rhombohedral UO2F2 (R-3m, No. 166), (0001) facet | HSE06, with the vacuum from r2SCAN+rVV10 | surface ionization energy (HSE06): 10.35 eV | HSE06 electron affinity of the most stable surface: 5.24 eV
tetragonal TlIF4 (P4/m, No. 83), (001) facet, against: CdTe | HSE06, with the vacuum from r2SCAN+rVV10 | surface ionization energy (HSE06): 6.33 eV | surface electron affinity χ calculated with HSE06: 2.52 eV
CuBr-IV, (001) facet | HSE06, with the vacuum from r2SCAN+rVV10 | surface ionization energy (HSE06): 6.17 eV | surface electron affinity χ calculated with HSE06: 3.63 eV
Sc5Sn4O8F7 (C2/m), (100) surface | HSE06, with the vacuum from r2SCAN+rVV10 | surface ionization energy (HSE06): 5.23 eV | surface electron affinity χ calculated with HSE06: 2.58 eV